| Compound | Space group | Theory | Remark | Result |
|---|---|---|---|---|
| Ti₂LaLiO₆ | C2/m, no. 12 | r²SCAN | - | total spin moment 0.00 μB per formula unit |
| Zn₄NiY | P-6m2, no. 187 | r²SCAN | - | net moment 0.00 μB/formula unit |
| TaZrC₂ | P6₃/mmc, no. 194 | r²SCAN | - | net magnetic moment 0.00 μB per formula unit |
| Sn₃Cd₂S₈ | R-3m, no. 166 | r2SCAN+rVV10 | - | net moment 0.00 μB/formula unit |
| InPd₂Ti₂ | P4/mbm, no. 127 | PBEsol | - | total magnetic moment per formula unit 0.00 μB |
| CoFeB₂ | Pmn2₁, no. 31 | PBE | - | total magnetic moment per formula unit 1.12 μB |
| IrGaFe₂O₆ | Ibca, no. 73 | r2SCAN+U | - | total spin moment per formula unit 0.00 μB |
| CdAu₆Mg₃ | P2₁/m, no. 11 | r²SCAN | - | net magnetic moment 0.00 μB/formula unit |
| CaB2C2 | I4/mcm | r2SCAN+rVV10 | - | net moment per formula unit 0.00 μB |
| In₅CuLa₃ | P-62m, no. 189 | PBEsol | - | magnetic moment 0.00 μB/formula unit |
| CrLiTe₂ | P-3m1, no. 164 | r2SCAN+rVV10 | - | M_tot per f.u. 0.00 Bohr magnetons |
| ZnCo₂ | C2/m, no. 12 | r²SCAN | - | magnetic moment 3.30 μB per formula unit |
| AlSmCaGeO₆ | Pc, no. 7 | r²SCAN | 4f moments left out | magnetic moment 0.00 μB per formula unit |
| CuCoRu₂ | Pmm2, no. 25 | WC | another spin order may be lower | total spin moment per formula unit 1.57 μB |
| ilmenite NiTiO3 | R-3 | LAK | in its own antiferromagnetic order | total spin moment per formula unit 0.00 μB |
| TcLiO₃ | R3c, no. 161 | r²SCAN | - | net magnetic moment 0.00 μB/formula unit |
| Sc₂MnBaS₅ | P6₃/mmc, no. 194 | r²SCAN | - | total spin moment 0.00 μB per formula unit |
| Be₂Cd₃O₅ | Cmc2₁, no. 36 | r²SCAN | - | total magnetic moment per formula unit 0.00 μB |
| LiSrBr3 | Cmcm | r2SCAN+rVV10 | - | M_tot per f.u. 0.00 Bohr magnetons |
| MnMoO₄ (manganese molybdate) | C2/c, no. 15 | r2SCAN+U | - | magnetic moment 1.25 μB/formula unit |
| Al₈Pt₆Mg | R-3, no. 148 | r²SCAN | - | magnetic moment 0.00 μB per formula unit |
| NbK₃O₄ | P-1, no. 2 | r2SCAN+rVV10 | - | total spin moment per formula unit 0.00 μB |
| TiTaO4 | I-4m2 | PW91 | - | magnetic moment per formula unit 0.78 μB |
| NdYCl3 | C2/m | r2SCAN+rVV10 | 4f moments left out | total magnetic moment per formula unit 0.00 μB |